crystal & symmetry & theory & result \\
\hline
Hf2Zr3N4 & P-3m1 & r2SCAN & resistivity times mean free path along worst axis 16.3 ×10⁻¹⁶ Ω m² \\
SrMg12 & I4/mmm & r2SCAN & resistivity times mean free path along worst axis 21.4 ×10⁻¹⁶ Ω m² \\
Ta4CP2 & P-62m & r2SCAN & resistivity times mean free path along worst axis 22.6 ×10⁻¹⁶ Ω m² \\
vanadium disilicide & Fddd & r2SCAN & resistivity times mean free path along worst axis 18.4 ×10⁻¹⁶ Ω m² \\
La3Rh2Ir & C2/m & r2SCAN & resistivity times mean free path along worst axis 32.4 ×10⁻¹⁶ Ω m² \\
Ta3Mn2Ru & P4/mmm & r2SCAN & resistivity times mean free path along worst axis 24.1 ×10⁻¹⁶ Ω m² \\
UMnGa5 & P4/mmm & r2SCAN & resistivity times mean free path along worst axis 23.0 ×10⁻¹⁶ Ω m² \\
SrRhCuAs2 & I-4m2 & r2SCAN & resistivity times mean free path along worst axis 23.8 ×10⁻¹⁶ Ω m² \\
HoAu3Al7 & R-3c & r2SCAN & resistivity times mean free path along worst axis 65.2 ×10⁻¹⁶ Ω m² \\
RhGa6 & C2/c & r2SCAN & resistivity times mean free path along worst axis 19.2 ×10⁻¹⁶ Ω m² \\
BaCr5S8 & C2/m & r2SCAN & resistivity times mean free path along worst axis 266 ×10⁻¹⁶ Ω m² \\
ScZr2Co3 & P-3m1 & r2SCAN & resistivity times mean free path along worst axis 17.0 ×10⁻¹⁶ Ω m²; spin polarisation of current 54 % \\